Na$_{2}$Ga$_{2}$OSe$_{3}$ in C2; SevenNet-0 (machine-learned potential); unit cell volume 371.5 Å³; number of atoms in the cell 16
alpha-Ga$_{2}$O$_{3}$; SevenNet-0 (machine-learned potential); unit cell volume (hexagonal axes) 301.6 Å³; number of atoms in the cell 30
CoPdS$_{2}$ in P$\bar{6}$m2; r²SCAN; unit cell volume 61.53 Å³; number of atoms in the cell 4
BaBi in P-6m2; SG4; unit cell volume (4 atoms) 175.1 Å³; volume per atom 43.78 Å³
TiOBr in Pmmn; r2SCAN+rVV10; unit cell volume 111.6 Å³; number of atoms in the cell 6; volume per atom 18.60 Å³
TiRhAgSn in F$\bar{4}$3m; LDA; unit cell volume 256.6 Å³; number of atoms in the cell 16
Sr2Ca2Dy2NiAl2O11 in C2/m; r²SCAN; unit cell volume (Z = 2) 495.2 Å³
MgSn2Zn5Te8 in P3m1; PET-MAD-S 1.6 (machine-learned potential); unit cell volume (16 atoms) 521.2 Å³; volume per atom 32.57 Å³